When YBC (No. 12) is calculated with a learned potential, harmonic, on a structure that the potential relaxed and DFT didn't, the upper-to-lower edge frequency ratio of the lowest phonon band gap (machine-learning potential, 1 if no gap) is 1.37, the zero-point energy from a machine-learned potential is 83.6 meV per atom and the MLIP vibrational entropy S_vib at 298 K is 52.2 J/(mol K).